First-principles data

DFT (PBEsol) run on ordered Ga1.5Al0.5BN3 (Cm) finished: cell volume V = 223.4 Å³, number of atoms in the cell = 24